Within r2SCAN+rVV10, ZrSn2S6 (P-3m1, trigonal) is found to have a conduction-band effective mass of 0.66 m₀. ScPSe2S2 (P-1, triclinic) was studied in r2SCAN+rVV10, where its conduction-band effective mass equals 1.10 m₀.